First-principles data

DyVO4 (space group I41/a), at 600 K
functional: r2SCAN
size of cubic forces relative to harmonic forces in per cent for classical thermal motion: 20
percentage of the inverse lifetime of heat-carrying phonons due to four-phonon collisions: 6
percent of lattice heat conduction due to interband phonon tunneling: 15

tetragonal SiS2, at T = 300 K
functional: r2SCAN
size of cubic forces relative to harmonic forces in per cent for classical thermal motion: 15
percentage of the inverse lifetime of heat-carrying phonons due to four-phonon collisions: 10
percent of lattice heat conduction due to interband phonon tunneling: 1